Computed values

[DFT (r2SCAN)] Hf3GeC2 [P63/mmc], face: (0 0 1): surface energy of the most stable (001) termination = 1.82 J/m², Φ_(001) (most stable termination) = 5.11 eV